crystal, symmetry, case, theory, result
Te2SeO7, Pmn21, -, DFT (r2SCAN), refractive indices for light polarised (along a) 1.986; refractive indices for light polarised (along b) 2.011; refractive indices for light polarised (along c) 2.009
BaBiSbO6, P-31c, at a temperature of 300 K, DFT (r2SCAN), lattice thermal conductivity (a) 5.8 W/(m K); lattice thermal conductivity (b) 5.8 W/(m K); lattice thermal conductivity (c) 3.1 W/(m K)
aluminium arsenate, I4_1md, -, TASK, hole mass (harmonic mean over directions) 1.382 m_e
orthorhombic perovskite strontium hafnium oxide, Pnma, "strontium vacancy migration, ion charge: 2, path: the easiest", r2SCAN on a learned potential's paths, migration barrier 3.46 eV